Simulation summary

Q: What does PBEsol give for La4PdRh3 (space group Cm, #8)?
A: The unit-cell volume (Z = 2) is 369.1 Å³.

Task: estimate the r2SCAN+D4 result for CuAg3In (space group Cm, #8).
Answer: unit-cell volume (Z = 2) 167.5 Å³

Task: estimate the r2SCAN+rVV10 result for InSCl (space group P3m1, #156).
Answer: unit-cell volume (Z = 1) 83.04 Å³ and volume per atom 27.68 Å³

Task: estimate the LDA result for MgHgSi2As3P (space group P1, #1).
Answer: unit-cell volume (8 atoms) 180.5 Å³

Q: What does PBEsol give for ZrTiGe2O8 (space group Immm, #71)?
A: The unit-cell volume is 252.9 Å³ and the number of atoms in the cell is 24.

Q: What does PET-OMAD-S (machine-learned potential) give for silicon-III?
A: The unit-cell volume (16 atoms) is 287.4 Å³.

Q: What does PBE give for BaRh2P2 (space group I4/mmm)?
A: The unit-cell volume (10 atoms) is 200.2 Å³.

Q: What does PBEsol give for CaRh2P2 (space group I4/mmm, #139)?
A: The unit-cell volume (10 atoms) is 152.8 Å³ and the volume per atom is 15.28 Å³.